DFT results

formula & space group & method & result \\
\hline
tetragonal AgSbSe$_2$ & P4/mmm & PET-OMat-S (machine-learned potential) & unit cell volume (4 atoms) 96.36 Å³ \\
LiCa2AlGe2 & Pmc21 & DFT (r2SCAN) & unit cell volume (12 atoms) 254.9 Å³ \\